r2SCAN+rVV10 predicts that triclinic C₉H₄Cl₃IO (P-1) has a m_e* at 8° from [111] of 1.7 mₑ, an electron effective mass at 5° from the a axis of 3.6 mₑ and a m_e* at 15° from [01−1] of 24 mₑ.

r²SCAN gives monoclinic MnPtAu₆ (C2/m) an average volume per atom of 16.9 Å^3/atom.